Simulation summary

compound & symmetry & case & theory & remark & result \\
\hline
Ba1 Co1 P1 & Cmce, #64 & - & r2SCAN meta-GGA & - & bulk modulus K 67 GPa \\
Ag3 Al4 Ga1 La2 & P$\bar{4}$m2, #115 & Al$_{\mathrm{La}}^{×}$, 30-atom cell, μ$_{i}$ = μ$_{i}$(pure element) & PET-OMat-S (machine-learned potential) & - & defect formation energy 3.2 eV \\
Li1 Na1 Rb1 Sb1 & R3m, #160 & - & r2SCAN with spin–orbit coupling & - & r2SCAN gap with SOC 0.35 eV \\
Cs3 I2 N6 Rb1 & P4, #75 & - & HSE06 hybrid DFT & doubtful & electron effective mass m* 0.68 m0 \\
Ge1 Rb2 Se3 & C2/m, #12 & free carriers (electrons) & r2SCAN with spin–orbit coupling & - & (S²σ/τ)_max at T = 300 K 4.6 ×10¹⁰ W/(m K² s); (S²σ/τ)_max at T = 600 K 11 ×10¹⁰ W/(m K² s); (S²σ/τ)_max at T = 900 K 15 ×10¹⁰ W/(m K² s) \\
Mg1 Se8 Y6 & Fm$\bar{3}$m, #225 & - & r2SCAN+rVV10 & - & imaginary part of the dielectric constant due to interband transitions at 0.5 eV 1.2; imaginary part of the dielectric constant due to interband transitions at 0.75 eV 0.56; imaginary part of the dielectric constant due to interband transitions at 1 eV 0.48; imaginary part of the dielectric constant due to interband transitions at 1.25 eV 1.5; imaginary part of the dielectric constant due to interband transitions at 1.5 eV 3.8; imaginary part of the dielectric constant due to interband transitions at 2 eV 1.6 \\
Ni3 Te4 & R$\bar{3}$m, #166 & P = 10 GPa & DFT (PBEsol) & - & mean atomic volume 18 A^3/atom \\
MgSnFeF6 & C2 & - & HSE03 & doubtful & computed max. energy gap near E$_{F}$ 3.441 eV \\
Al6 Pd5 Rh1 & Cmmm, #65 & - & r2SCAN meta-GGA & - & imaginary part of the dielectric constant due to interband transitions at 0.5 eV 59; imaginary part of the dielectric constant due to interband transitions at 0.75 eV 17; imaginary part of the dielectric constant due to interband transitions at 1 eV 7.1; imaginary part of the dielectric constant due to interband transitions at 1.25 eV 3.3; imaginary part of the dielectric constant due to interband transitions at 1.5 eV 2.0; imaginary part of the dielectric constant due to interband transitions at 2 eV 2.4 \\
Ir2 La1 Ti2 & I4/mmm, #139 & - & PBEsol+DMFT at 600 K with a fixed double counting & - & DMFT magnetic-ion character of the band-edge states (lesser of the two edge values, 0 if there is no gap or a broad band defines it) 0.00 % \\
Ba3 Cd1 O6 Pt1 & R$\bar{3}$c, #167 & - & r2SCAN meta-GGA & - & Bader volume averaged over Ba sites 22.9 Å3; Bader volume averaged over Cd sites 16.3 Å3; Bader volume averaged over Pt sites 12.2 Å3; Bader volume averaged over O sites 13.3 Å3 \\
C$_{12}$H$_{12}$Br$_{4}$O$_{2}$ & C2/c, #15 & - & r2SCAN+rVV10 & - & elastic stiffness constant C$_{11}$ 22.9 GPa; elastic stiffness constant C$_{12}$ 14.3 GPa; elastic stiffness constant C$_{13}$ 4.2 GPa; elastic stiffness constant C$_{22}$ 22.8 GPa; elastic stiffness constant C$_{23}$ 5.0 GPa; elastic stiffness constant C$_{33}$ 21.2 GPa \\
Hf1 N4 Ti5 Zr2 & Pmm2, #25 & Sn$_{\mathrm{Ti}}$ (site 4 of 4), 1 of 15 replaced & r2SCAN meta-GGA & - & substitutional energy 3.5 eV \\
Pd1 Zn2 Zr1 & P2$_{1}$/m, #11 & - & r2SCAN meta-GGA & - & width of the photon-energy range with hyperbolic dispersion 0.00 eV; mean ε2 over 800–2500 nm (interband only, no Drude term) 39 \\
Bi2 Mg1 O6 Zr1 & R3, #146 & - & r2SCAN meta-GGA & - & root-mean-square displacement of bismuth along the c axis at 298 K 0.083 Å; rms displacement of Bi perpendicular to c at 298 K 0.095 Å; root-mean-square displacement of magnesium along the c axis at 298 K 0.087 Å; rms displacement of Mg perpendicular to c at 298 K 0.083 Å; root-mean-square displacement of zirconium along the c axis at 298 K 0.079 Å; rms displacement of Zr perpendicular to c at 298 K 0.079 Å \\
Ag2InGaSe4 & I-4 & (101) surface, ending in Ag over Se and Ag, from the bulk band edges & r2SCAN+rVV10 & - & surface EA 4.9 eV \\
Ca4 Cd1 S5 & R3m, #160 & - & HSE06 hybrid DFT & - & computed lowest direct bandgap 3.02 eV; ρ 2.40 g/cm^3; energy above the convex hull of competing phases 244 meV/atom \\
Mo1 S4 Se2 W2 & P$\bar{6}$m2, #187 & V$_{\mathrm{Mo}}$, optimal growth conditions for forming the defect & r2SCAN+rVV10 with HSE06 band edges & - & charge-state +1 formation energy (E$_{F}$ at the VB maximum) 4.01 eV; charge-state 0 formation energy (E$_{F}$ at the VB maximum) 3.48 eV; charge-state -1 formation energy (E$_{F}$ at the VB maximum) 4.29 eV \\
In3 Pm1 Te6 Y2 & C2/m, #12 & - & HSE06 hybrid DFT & 4f levels left out & computed band gap 0.2 eV \\
Ca1 O6 Pb2 U1 & P2$_{1}$/c, #14 & - & r2SCAN meta-GGA & - & density-of-states mass of conduction electrons 23 m0; 300 K effective density of conduction-band states N$_{C}$ 2.8e+21 per cm³; spacing of the two lowest CBs 0.00 eV; hole mass 1.3 m0; density-of-states mass m$_{d}$* for holes 2.1 m0; VB effective density of states at 300 K 7.4e+19 per cm³ \\
non-crystalline Pb-doped TiO$_{2}$ (17 cation % Pb) & - & - & r2SCAN+rVV10 & a learned potential made the glass & k$_{min}$(300 K) in the Cahill-Pohl model 0.97 W/(m·K); high-T Cahill-Watson-Pohl minimum thermal conductivity 1.1 W/(m·K); v$_{L}$ 5.17 km s⁻¹; shear sound velocity 2.71 km s⁻¹ \\
Cd1 Mg2 O6 Te1 & R3, #146 & - & HSE06 hybrid DFT & - & mean atomic volume 11 A^3/atom \\
amorphous As19S73Te8 & - & - & r2SCAN with HSE06's shift & a learned potential made the glass; this method failed a lab check: Tauc gap, between like materials & computed Tauc bandgap E$_{g}$ 1.717 eV \\
potassium hexafluoroarsenate (KAsF$_{6}$) & R$\bar{3}$, #148 & - & r2SCAN meta-GGA & - & high-frequency dielectric constant ε$_{∞}$ 1.97; ionic dielectric constant ε$_{ion}$ 3.21; refractive index 1.40; optical anisotropy Δn 0.012; normal-incidence reflectance below the band gap 0.028; α$_{e}$ 6.42 Å³ per formula unit \\
Au7 Rb3 & Cmmm, #65 & - & r2SCAN meta-GGA & metallic, and in good metals electrons carry most of the heat & electronic heat conductivity λ$_{e}$ at 300 K by the Wiedemann–Franz–Lorenz law 21 W/(m·K); Pugh's ratio B/G 3.18; speed of longitudinal sound waves 2.81 km s⁻¹; shear wave velocity 1.32 km s⁻¹; mean sound velocity v$_{m}$ 1.49 km s⁻¹; T$_{D}$ 147 K; glass limit of κ$_{lat}$ 0.33 W/(m·K) \\
O8 Ta2 W1 & Cm, #8 & +1.5% (001) biaxial strain & HSE06 hybrid DFT & - & softest optical mode frequency at q = 0 (negative if unstable) -300.8 1/cm \\
Cu1 Mg1 Pd2 & - & (110)-oriented film, thickness ~11 Å, Mn replacing the outermost Cu atoms & vdW-DF & - & magnetization M 0.4 μ_B/atom \\
Sb1 Te3 Y2 & P$\bar{4}$m2, #115 & - & r2SCAN+rVV10 & - & magnetization M 0.0 μ_B/atom \\
chalcopyrite zinc germanium arsenide & - & - & HSE06 hybrid DFT & - & minimum vertical separation between the two lowest conduction bands near the CBM (HSE06, up to 5 eV) 0.68 eV \\
Cu1 Rb2 S4 V1 & Fddd, #70 & valence-band holes & r2SCAN with spin–orbit coupling & The undoped crystal's own electrons and holes change the coefficient by 10 μV/K or more up to 10¹⁸ per cm³ at 900 K, and the second set's often at heavier doping and lower temperature too. Those values hang on the gap, and on giving electrons and holes the same relaxation time. r2SCAN usually makes a gap too narrow & (S²σ/τ)_max at T = 300 K 17 ×10¹⁰ W/(m K² s); (S²σ/τ)_max at T = 600 K 31 ×10¹⁰ W/(m K² s); (S²σ/τ)_max at T = 900 K 39 ×10¹⁰ W/(m K² s) \\
Mg2SnSiP4 & I-4 & O on P's site, in the growth that favours it most & r2SCAN with HSE06 band edges & - & defect formation enthalpy with the Fermi energy at midgap 2.16 eV \\
millerite (NiS) & R3m & - & r2SCAN meta-GGA & - & ρλ along the worst axis 79.8 ×10⁻¹⁶ Ω m² \\